Simulation summary

According to DFT-r2SCAN, Sr<sub>3</sub>NiPt<sub>5</sub> (#166) has a cell volume (hexagonal axes, 54 atoms) of 1051 Å³. According to PET-OMat-S (machine-learned potential), InTaO<sub>4</sub> (#63) has a cell volume of 371.7 Å³ and a number of atoms in the cell of 24. According to r2SCAN+D3(BJ)-ATM, Zn8S3Se3Te2 (P3m1) has a cell volume (16 atoms) of 362.0 Å³. At the PET-MAD-S 1.6 (machine-learned potential) level, Sr<sub>2</sub>Mg<sub>2</sub>Ag<sub>2</sub>Si<sub>3</sub>Ge (#5) shows a cell volume of 427.4 Å³ and a number of atoms in the cell of 20. According to PW91, Sn<sub>5</sub>Si (#164) has a cell volume (12 atoms) of 406.6 Å³. According to DFT-r2SCAN, rock salt GeS (#225) has a cell volume of 156.4 Å³ and a number of atoms in the cell of 8. According to DFT-r2SCAN, Pd<sub>2</sub>CuSn<sub>4</sub> (#166) has a cell volume (hexagonal axes, Z = 3) of 436.2 Å³. At the PET-OMat-S (machine-learned potential) level, Ga<sub>4</sub>P<sub>3</sub>As (#8) shows a cell volume (16 atoms) of 344.9 Å³.